Simulation summary

* In4NiZnO8 (#216): PBEsol volume of the unit cell 709.1 Å³, number of atoms in the cell 56, volume per atom 12.66 Å³
* MoCo3 (R-3m): PBEsol volume of the unit cell (hexagonal axes) 400.8 Å³, number of atoms in the cell 36, volume per atom 11.13 Å³